Compound  Space group  Method  Remark  Formation energy per atom [eV/atom]  measured
aluminum triiodide  P2<sub>1</sub>/c  HSE06 hybrid DFT  -  -0.79  formation enthalpy -72.8 kcal/mol (298 K)
Ba3GeS4  P4/mmm  MACE-MPA-0 (machine-learned potential)  -  -1.50  -
Cu5Ge  C2/m  WC  doubtful: it includes the strain energy of another functional's geometry  -0.01  -
FeCo15Ni4  P4/mmm  r2SCAN meta-GGA  -  0.00  -
ScVP  P4/nmm  r2SCAN meta-GGA  -  -1.18  -
BaHgO<sub>2</sub>  R-3m  r2SCAN meta-GGA  -  -1.78  -
SrMgSn  Pnma  MACE-MPA-0 (machine-learned potential)  -  -0.57  -
CsTi<sub>2</sub>W<sub>7</sub>Si<sub>18</sub>N<sub>36</sub>  P-6m2  r2SCAN meta-GGA  -  -1.14  -
Ag<sub>4</sub>SbBi  F-43m  RPA@r²SCAN  -  0.11  -
Ga4S4TeSe  Cm  rev-vdW-DF2  -  -0.55  -
RbPoO<sub>2</sub>(OH)  P-1  r2SCAN meta-GGA  -  -1.29  -
Ba<sub>2</sub>IrO<sub>6</sub>  P6<sub>3</sub>mc  r2SCAN meta-GGA  -  -1.77  -
LaYV2O6  P21/m  r2SCAN meta-GGA  -  -3.28  -
NiAg<sub>2</sub>Zn<sub>3</sub>  Cmmm  r2SCAN meta-GGA  -  -0.08  -
cubic inverse perovskite Ca<sub>3</sub>GeO  -  HSE06 hybrid DFT  -  -1.60  -
YGe<sub>3</sub>  Pm-3m  DFT (PBEsol)  -  -0.47  -
ScKTe2  P-421m  rSCAN  doubtful: it includes the strain energy of another functional's geometry  -1.21  -
Hf<sub>3</sub>TiSe<sub>8</sub>  R-3m  rev-vdW-DF2  -  -1.28  -
α-lithium metaborate  -  BEEF-vdW, with its ensemble's spread  -  -2.42  formation enthalpy -1032.2 kJ/mol (298.15 K)
MgSc2Zn  Fm-3m  MS-PBEl  -  -0.17  -
Ca₃AsBr₃  Pm3̄m  r²SCAN+rVV10  -  -2.05  -
Sb<sub>3</sub>Te<sub>2</sub>S<sub>2</sub>  C2/m  r²SCAN+rVV10  -  -0.09  -
Ga<sub>2</sub>SiO<sub>5</sub>  P2<sub>1</sub>/c  r2SCAN meta-GGA  -  -2.37  -
CdSb-type zinc monoantimonide  -  HSE06 hybrid DFT  -  -0.10  formation enthalpy -3.6 kcal/mol (298 K)